First-principles data

| Compound | Space group | Theory | Result |
|---|---|---|---|
| PdNbGe | No. 189 | HSE03 | volume of the conventional unit cell 141.8 Å³; number of formula units Z 3 |
| B20 cobalt monosilicide | No. 198 | rev-vdW-DF2 | volume of the conventional unit cell 86.26 Å³; number of formula units Z 4 |
| iron (Fe) | No. 225 | EAM (force field) | volume of the conventional unit cell 47.77 Å³; number of atoms in the cell 4 |
| NbTa$_2$C$_2$Si | No. 107 | MACE-MPA-0 (machine-learned potential) | volume of the conventional unit cell (Z = 2) 167.8 Å³ |
| NiPtCoFe | No. 25 | EAM (force field) | volume of the conventional unit cell 46.69 Å³; number of atoms in the cell 4; volume per atom 11.67 Å³ |
| HfHoB$_4$ | No. 191 | r2SCAN | volume of the conventional unit cell 64.74 Å³; number of atoms in the cell 6 |
| gallium(II) sulfide (GaS) | No. 8 | PET-MAD-S 1.6+D3(BJ) (machine-learned potential) | volume of the conventional unit cell (8 atoms) 170.8 Å³; volume per atom 21.35 Å³ |
| KGe$_2$As$_2$ | No. 166 | r²SCAN+rVV10 | volume of the conventional unit cell (hexagonal axes, 15 atoms) 384.8 Å³; volume per atom 25.65 Å³ |
| La$_4$AsP$_2$Se | No. 10 | MACE-MPA-0 (machine-learned potential) | volume of the conventional unit cell 227.2 Å³; number of formula units Z 1 |
| Cu$_3$SbSe$_4$ | No. 121 | PBE | volume of the conventional unit cell (16 atoms) 375.0 Å³ |
| Mo$_2$NbTiN$_4$ | No. 164 | MACE-MPA-0 (machine-learned potential) | volume of the conventional unit cell 162.5 Å³; number of atoms in the cell 16 |
| CuCoAuSe3 | R3m | r²SCAN+rVV10 | volume of the conventional unit cell (hexagonal axes) 348.7 Å³; number of atoms in the cell 18; volume per atom 19.37 Å³ |
| Li$_4$H$_8$O$_4$I$_2$BrCl | No. 6 | MACE-MPA-0 (machine-learned potential) | volume of the conventional unit cell 294.3 Å³; number of formula units Z 1 |
| BaCdThO4 | Cmc21 | r2SCAN | volume of the conventional unit cell (28 atoms) 472.1 Å³ |
| Ni$_4$MgCa | No. 216 | r²SCAN-L | volume of the conventional unit cell (24 atoms) 337.7 Å³ |
| Mn$_4$Y$_3$LaSi$_4$ | No. 99 | PBE | volume of the conventional unit cell 229.4 Å³; number of atoms in the cell 12 |
| iron(II,III) oxide (Fe$_3$O$_4$) | No. 216 | PET-OMat-S (machine-learned potential) | volume of the conventional unit cell (56 atoms) 629.2 Å³ |
| BiSnCuAu | No. 156 | PET-OMat-S (machine-learned potential) | volume of the conventional unit cell (Z = 1) 91.71 Å³ |
| Pd$_3$ZrLa$_2$Ge$_4$ | No. 115 | r2SCAN | volume of the conventional unit cell (Z = 1) 205.0 Å³ |
| COTe | No. 160 | r²SCAN+rVV10 | volume of the conventional unit cell (hexagonal axes) 236.3 Å³; number of formula units Z 3 |
| Zn$_2$SSe | No. 186 | Stillinger-Weber (force field) | volume of the conventional unit cell 171.4 Å³; number of formula units Z 2 |
| KReO4 | I41/a | r2SCAN | volume of the conventional unit cell (Z = 4) 405.8 Å³ |
| Tb$_2$CeN$_3$ | No. 164 | r2SCAN | volume of the conventional unit cell (Z = 1) 92.22 Å³ |
| rutile VO2 | P42/mnm | PBEsol | volume of the conventional unit cell (Z = 2) 57.84 Å³; volume per atom 9.640 Å³ |
| Al$_2$Co$_5$Ca$_3$Si$_5$ | No. 107 | r2SCAN | volume of the conventional unit cell 464.1 Å³; number of atoms in the cell 30 |
| Cd$_4$Mg$_2$S$_4$TeSe | No. 8 | SevenNet-0 (machine-learned potential) | volume of the conventional unit cell (24 atoms) 654.1 Å³; volume per atom 27.25 Å³ |
| NaPS | No. 11 | SevenNet-0 (machine-learned potential) | volume of the conventional unit cell (Z = 2) 139.5 Å³; volume per atom 23.24 Å³ |
| Ta$_{12}$Lu$_4$O$_{35}$Se | No. 8 | r2SCAN | volume of the conventional unit cell 1282 Å³; number of formula units Z 2; volume per atom 12.33 Å³ |
| gold (Au) | - | r2SCAN | volume of the conventional unit cell (4 atoms) 70.20 Å³ |
| Bi$_4$CaSrBa$_2$Li$_4$ | No. 12 | r2SCAN | volume of the conventional unit cell (24 atoms) 730.4 Å³ |
| Ag$_2$SrF$_4$ | No. 123 | r²SCAN+rVV10 | volume of the conventional unit cell 402.6 Å³; number of formula units Z 4 |
| Heusler SnFeRu$_2$ | - | PBEsol | volume of the conventional unit cell 232.5 Å³; number of formula units Z 4 |